{"formula": "NbMnPd6 intermetallic", "sg": "P4/mmm", "xc": "DFT-r2SCAN", "energy above hull (E_hull) [meV per atom]": 0.0, "cohesive energy per atom [eV/atom]": 4.73, "DOS at EF [per eV per atom]": 0.25, "band-structure Sommerfeld coefficient γ_band [mJ/(mol K²)]": 4.72, "crystallographic density Dx [g/cm³]": 10.81}
{"formula": "calcium tantalum platinum silicide (Ca2TaPt3Si4)", "sg": "P-4m2", "xc": "DFT-r2SCAN", "energy above hull (E_hull) [meV per atom]": 72, "cohesive energy per atom [eV/atom]": 5.66, "DOS at EF [per eV per atom]": 0.39, "band-structure Sommerfeld coefficient γ_band [mJ/(mol K²)]": 9.1, "crystallographic density Dx [g/cm³]": 8.90, "ΔEf with SOC [eV/atom]": -0.871}
{"formula": "nickel copper silicide (Ni4Cu2Si7)", "sg": "C2/m", "xc": "DFT-r2SCAN", "energy above hull (E_hull) [meV per atom]": 16, "cohesive energy per atom [eV/atom]": 4.86, "DOS at EF [per eV per atom]": 0.16, "band-structure Sommerfeld coefficient γ_band [mJ/(mol K²)]": 5.1, "crystallographic density Dx [g/cm³]": 5.47}
{"formula": "Pd2CuZn5 intermetallic", "sg": "I4/mmm", "xc": "DFT-r2SCAN", "energy above hull (E_hull) [meV per atom]": 53, "cohesive energy per atom [eV/atom]": 2.74, "DOS at EF [per eV per atom]": 0.28, "band-structure Sommerfeld coefficient γ_band [mJ/(mol K²)]": 5.28, "crystallographic density Dx [g/cm³]": 9.21}
{"formula": "calcium magnesium telluride (CaMgTe2)", "sg": "R-3m", "xc": "DFT-PBEsol", "molar heat capacity at constant pressure and 300 K [J/(mol K)]": 98.56, "S(298.15 K) [J/(mol K)]": 160.24, "direction-averaged n(0)": 2.770, "signed birefringence (nε − nω)": 0.013}
{"formula": "CaNiO3", "sg": "Cmcm", "xc": "r²SCAN, harmonic, at constant volume", "constant-volume heat capacity at 298 K (r2SCAN, harmonic approximation) [J/(mol K)]": 92.0}
{"formula": "Ba3Ag2Zn4", "sg": "C2/m", "xc": "DFT-r2SCAN", "energy above hull (E_hull) [meV per atom]": 27, "cohesive energy per atom [eV/atom]": 2.20, "DOS at EF [per eV per atom]": 0.63, "band-structure Sommerfeld coefficient γ_band [mJ/(mol K²)]": 13.23, "crystallographic density Dx [g/cm³]": 5.71}
{"formula": "K2Co(SeO4)2·2H2O", "sg": "P-1", "xc": "r²SCAN+U", "heat capacity Cv at 50 K [J/(mol K)]": 72, "heat capacity Cv at 100 K [J/(mol K)]": 158, "heat capacity Cv at 200 K [J/(mol K)]": 258, "heat capacity Cv at 298 K [J/(mol K)]": 314, "heat capacity Cv at 600 K [J/(mol K)]": 391, "heat capacity Cv at 1000 K [J/(mol K)]": 426}
{"formula": "TiRuFe2 intermetallic", "sg": "P4/mmm", "xc": "PBEsol+DMFT", "remark": "not the ground state", "electronic specific heat coefficient [mJ/(mol K²)]": 56.40}
{"formula": "palladium indium germanide (Pd4InGe)", "sg": "Pnma", "xc": "DFT-r2SCAN", "energy above hull (E_hull) [meV per atom]": 30, "cohesive energy per atom [eV/atom]": 4.29, "DOS at EF [per eV per atom]": 0.35, "band-structure Sommerfeld coefficient γ_band [mJ/(mol K²)]": 5.04, "crystallographic density Dx [g/cm³]": 10.56}
{"formula": "rhodium vanadium sulfide (Rh3VS4)", "sg": "P-43m", "xc": "DFT-r2SCAN", "lattice vibrational entropy at 50 K [J/(mol K)]": 35.2, "lattice vibrational entropy at 100 K [J/(mol K)]": 81.6, "lattice vibrational entropy at 200 K [J/(mol K)]": 166.4, "lattice vibrational entropy at 298 K [J/(mol K)]": 232.0, "lattice vibrational entropy at 600 K [J/(mol K)]": 361.6, "lattice vibrational entropy at 1000 K [J/(mol K)]": 461.6}
{"formula": "δ-dinickel silicide (Ni2Si)", "xc": "DFT-r2SCAN", "energy above hull (E_hull) [meV per atom]": 0.0, "cohesive energy per atom [eV/atom]": 5.19, "DOS at EF [per eV per atom]": 0.47, "band-structure Sommerfeld coefficient γ_band [mJ/(mol K²)]": 3.33, "crystallographic density Dx [g/cm³]": 7.56, "experiment": "density 7.23 g/cm³ (orthorhombic)"}
{"formula": "V3W4Mo4 intermetallic", "sg": "C2/m", "xc": "DFT-r2SCAN", "energy above hull (E_hull) [meV per atom]": 16, "cohesive energy per atom [eV/atom]": 6.31, "DOS at EF [per eV per atom]": 0.44, "band-structure Sommerfeld coefficient γ_band [mJ/(mol K²)]": 11.3, "crystallographic density Dx [g/cm³]": 12.74, "ΔEf with SOC [eV/atom]": -0.084}
{"formula": "amorphous germanium-tellurium-selenium-sulfur (33 at.% Ge, 29 at.% Te, 7 at.% Se and 31 at.% S)", "xc": "r²SCAN+rVV10", "remark": "a learned potential made the glass", "vibrational entropy S_vib at 300 K [k_B per atom]": 4.62, "zero-point energy (ZPE) [meV per atom]": 31.4}
{"formula": "SmCo2In intermetallic", "sg": "Pmma", "xc": "DFT-r2SCAN", "DOS at EF [per eV per atom]": 0.63, "band-structure Sommerfeld coefficient γ_band [mJ/(mol K²)]": 5.92, "crystallographic density Dx [g/cm³]": 8.49, "net non-4f magnetic moment [μB per formula unit]": 0.00}
{"formula": "Ga2Te5", "sg": "I4/m", "xc": "DFT-PBEsol", "S(298.15 K) [J/(mol K)]": 310.73}
{"formula": "Ca3ZnON2", "sg": "P4/mmm", "xc": "DFT-r2SCAN", "lattice vibrational entropy at 50 K [J/(mol K)]": 7.0, "lattice vibrational entropy at 100 K [J/(mol K)]": 35.0, "lattice vibrational entropy at 200 K [J/(mol K)]": 100.8, "lattice vibrational entropy at 298 K [J/(mol K)]": 154.7, "lattice vibrational entropy at 600 K [J/(mol K)]": 264.6, "lattice vibrational entropy at 1000 K [J/(mol K)]": 351.4}
{"formula": "amorphous Hf85Lu9Sr6 oxide", "xc": "r²SCAN+rVV10", "remark": "a learned potential made the glass", "vibrational entropy S_vib at 300 K [k_B per atom]": 2.55, "zero-point energy (ZPE) [meV per atom]": 65.4}
{"formula": "VRuCoAg", "sg": "Pmmm", "xc": "PBEsol+DMFT", "electronic specific heat coefficient [mJ/(mol K²)]": 38.220}
{"formula": "Ca5Al9 intermetallic", "sg": "R-3m", "case": "element: Al", "xc": "a learned potential, harmonic, on a structure that the potential relaxed and DFT didn't", "MLIP ratio of the top to the bottom of the first phonon gap (1 if gapless)": 1.06, "ZPE (MLIP) [meV per atom]": 36.4, "S_vib (298 K, MLIP) [J/(mol K)]": 403, "Al phonon band center (MLIP) [cm^-1]": 214, "rms displacement of Al along one axis at 298 K from a machine-learned potential [Å]": 0.097}
{"formula": "scandium tin telluride (ScSnTe)", "sg": "P4/nmm", "xc": "r²SCAN+rVV10", "energy above hull (E_hull) [meV per atom]": 83, "cohesive energy per atom [eV/atom]": 4.29, "DOS at EF [per eV per atom]": 0.47, "band-structure Sommerfeld coefficient γ_band [mJ/(mol K²)]": 3.30, "crystallographic density Dx [g/cm³]": 6.47, "ΔEf with SOC [eV/atom]": -0.895}
{"formula": "manganese gallium boride (MnGaB)", "sg": "C2/m", "xc": "PBEsol+DMFT", "electronic specific heat coefficient [mJ/(mol K²)]": 4.245}
{"formula": "LaIr2PdAl4 intermetallic", "sg": "R-3m", "xc": "DFT-r2SCAN", "energy above hull (E_hull) [meV per atom]": 75, "cohesive energy per atom [eV/atom]": 5.45, "DOS at EF [per eV per atom]": 0.38, "band-structure Sommerfeld coefficient γ_band [mJ/(mol K²)]": 7.20, "crystallographic density Dx [g/cm³]": 8.67, "ΔEf with SOC [eV/atom]": -0.856}
{"formula": "Ag7Zn2GaSn2 intermetallic", "sg": "Cmmm", "xc": "DFT-r2SCAN", "energy above hull (E_hull) [meV per atom]": 109, "cohesive energy per atom [eV/atom]": 2.62, "DOS at EF [per eV per atom]": 0.32, "band-structure Sommerfeld coefficient γ_band [mJ/(mol K²)]": 8.9, "crystallographic density Dx [g/cm³]": 8.93, "ΔEf with SOC [eV/atom]": 0.083}